First-principles data

Formula & Symmetry & System & Theory & Mixing energy [meV/atom] & Symmetric Margules parameter W [eV per shared site] & Mass density [g/cm3] & Excess volume over the linear Vegard interpolation between end members [%] \\
\hline
Sr$_x$Ba$_{1-x}$NbO$_3$ (x = 0.75) & Pm-3m & randomly substituted solid solution & r2SCAN & 0.6 & 0.016 & 6.01 & -0.1 \\